DFT results

Within r2SCAN meta-GGA, TmPt<sub>3</sub> (Pm-3m, no. 221) is found to have a unit cell volume of 66.72 Å³ and a number of formula units Z of 1.
Within GGA-PBE, Ni<sub>4</sub>Rh<sub>3</sub>Pt (P-4m2, no. 115) is found to have a unit cell volume of 102.2 Å³, a number of atoms in the cell of 8 and a volume per atom of 12.77 Å³.
Within r²SCAN+rVV10, K2ZrGe2O7 (C2/c) is found to have a unit cell volume (48 atoms) of 682.6 Å³.
bcc Ag was studied in GGA-PBEsol, where its unit cell volume equals 33.49 Å³ and its number of atoms in the cell equals 2.
Within r2SCAN meta-GGA, MoOsIrB (P-3m1) is found to have a unit cell volume (8 atoms) of 102.6 Å³.
Ni2RhAl3 (P4/mmm) was studied in r2SCAN meta-GGA, where its unit cell volume equals 73.62 Å³ and its number of atoms in the cell equals 6.
chalcopyrite CuTlTe<sub>2</sub> was studied in HSE06 hybrid DFT, where its unit cell volume (16 atoms) equals 503.5 Å³.
Within r2SCAN meta-GGA, ordered CdS<sub>0.75</sub>Se<sub>0.25</sub> (Cm, no. 8) is found to have a unit cell volume of 420.8 Å³, a number of atoms in the cell of 16 and a volume per atom of 26.30 Å³.
LiGa<sub>2</sub> (Immm, no. 71) was studied in r2SCAN meta-GGA, where its unit cell volume (Z = 4) equals 205.2 Å³.
Within HSE06 hybrid DFT, Ti<sub>3</sub>TaGa<sub>2</sub>C<sub>2</sub> (P3m1, no. 156) is found to have a unit cell volume of 108.9 Å³ and a number of formula units Z of 1.
Within Stillinger-Weber (force field), Hg7SeTe6 (R3m) is found to have a unit cell volume (hexagonal axes) of 1380 Å³ and a number of atoms in the cell of 42.
Na<sub>3</sub>Li<sub>5</sub>Te<sub>4</sub> (P-43m, no. 215) was studied in GGA-PBEsol, where its unit cell volume equals 313.5 Å³, its number of formula units Z equals 1 and its volume per atom equals 26.12 Å³.